DFT results

Q: What does r2SCAN+U+rVV10 fit to orders give for MnBr2 (#122)?
A: The magnon bandwidth by the fit to orders is 17 meV, the Curie-Weiss temperature by the fit to orders is -162 K and the magnon speed by the fit to orders is 7.2 km/s.
In experiments on MnBr2 (P-3m1), the Curie-Weiss temperature is -2 K.

Q: What does r2SCAN+U fit to orders give for LiVOF3 (#4)?
A: The magnon bandwidth by the fit to orders is 173 meV, the Curie-Weiss temperature by the fit to orders is 170 K and the spin-wave stiffness by the fit to orders is 16 meV Å².

Q: What does r2SCAN+U fit to orders give for CsCoFeO4 (#5)?
A: The magnon bandwidth by the fit to orders is 251 meV, the Curie-Weiss temperature by the fit to orders is -2530 K, the magnon speed by the fit to orders is 63.5 km/s and the mean-field Néel temperature by the fit to orders is 2242 K.

Q: What does r2SCAN+rVV10 fit to orders give for K2CrCl4 (Cmce)?
A: The magnon bandwidth by the fit to orders is 144 meV and the Curie-Weiss temperature by the fit to orders is 557 K.